Ga3AlAs4 (I-42m) | DFT (r2SCAN) | V/N: 22.8 Å³/atom